DFT results

Task: estimate the HSE12 result for WMo2Co2(110) surface (I4mm, No. 107) (thickness t = 4.4 Å).
Answer: computed Eg 0.00 eV

Task: estimate the DFT-HSE06 result for ZnBeS2 (P3m1, No. 156).
Answer: computed direct band gap 4.45 eV and computed E_gap with SO coupling 4.20 eV

Task: estimate the DFT-r2SCAN result for AcTiGe3 (P63/mmc, No. 194).
Answer: heat of formation -0.73 eV per atom

Q: What does r2SCAN+rVV10 give for C14H24F4N4Ti (P-1, No. 2)?
A: The density of states effective mass for electrons is 22 mₑ, the NC (300 K) is 2.6e+21 per cm³, the energy separation to the next conduction band is 0.05 eV, the effective mass of holes is 7.2 mₑ, the mdh* is 10 mₑ and the 300 K effective density of valence-band states NV is 7.9e+20 per cm³.